Simulation summary

Task: estimate the LDA result for Al2CS (R3m).
Answer: volume of the unit cell (hexagonal axes, Z = 3) 178.2 Å³

Q: What does rigid-ion Morse (force field) give for ilmenite TiNiO3?
A: The volume of the unit cell (hexagonal axes, Z = 6) is 311.8 Å³.

Q: What does SG4 give for V2CAl (R-3m)?
A: The volume of the unit cell (hexagonal axes) is 143.3 Å³, the number of atoms in the cell is 12 and the volume per atom is 11.94 Å³.

Q: What does rVV10 give for In3GaTe2SeS (Cm)?
A: The volume of the unit cell is 518.3 Å³ and the number of formula units Z is 2.

Q: What does GGA-PBEsol give for SnZnP14 (Pnma)?
A: The volume of the unit cell is 1233 Å³, the number of formula units Z is 4 and the volume per atom is 19.27 Å³.

Q: What does WC give for NiFe2 (Fd-3m)?
A: The volume of the unit cell is 269.2 Å³ and the number of atoms in the cell is 24.

Q: What does MACE-MPA-0 (machine-learned potential) give for Ga6InP7 (R3m)?
A: The volume of the unit cell (hexagonal axes, 42 atoms) is 911.7 Å³.

Q: What does r²SCAN give for VTiGe (P4/nmm)?
A: The volume of the unit cell (6 atoms) is 89.70 Å³.

Q: What does PBE+U give for ZnFe9Mg2O16 (C222)?
A: The volume of the unit cell (Z = 2) is 625.5 Å³.

Task: estimate the GGA-PBEsol result for PbCa4SeI2 (P2/m).
Answer: volume of the unit cell (8 atoms) 254.4 Å³

Q: What does GGA-PBEsol give for SnMg2S3 (P-3m1)?
A: The volume of the unit cell is 117.9 Å³ and the number of formula units Z is 1.

Task: estimate the r2SCAN+rVV10 result for B3O4F (Pc).
Answer: volume of the unit cell 185.4 Å³ and number of atoms in the cell 16

Task: estimate the HSE06 result for Cs2Na3H5 (C2/m).
Answer: volume of the unit cell (20 atoms) 415.7 Å³ and volume per atom 20.79 Å³

Q: What does HSE06 give for Zn3BeSe4 (I-42m)?
A: The volume of the unit cell is 343.4 Å³ and the number of formula units Z is 2.

Q: What does r²SCAN give for HfPbCa2O6 (P2_1/c)?
A: The volume of the unit cell (Z = 2) is 262.8 Å³ and the volume per atom is 13.14 Å³.

Q: What does r²SCAN give for La2Ca3Te2O12 (P2_1/c)?
A: The volume of the unit cell (Z = 2) is 530.5 Å³.